Computed values

| formula | space group | method | result | lab value |
|---|---|---|---|---|
| B2 Cd2 Ir5 Zn1 | P4/mbm | DFT (PBE) | calculated band gap 0.0 eV | - |
| hieratite (K<sub>2</sub>SiF<sub>6</sub>) | - | HSE06, on the structure from r2SCAN+rVV10, of the electrons alone, at long wavelengths | refractive index from the HSE06 hybrid functional 1.366; optical birefringence from the HSE06 hybrid functional 0.000 | refractive index 1.339 (hieratite, cubic, at 589 nm) |
| RbK(BrO₃)₂ | R3m | HSE06 hybrid DFT | calculated direct band gap 5.31 eV | - |
| hexagonal BaIn<sub>2</sub>Sb<sub>2</sub> | P6<sub>3</sub>/mmc | r2SCAN+rVV10 | V/N 35 Å3/atom | - |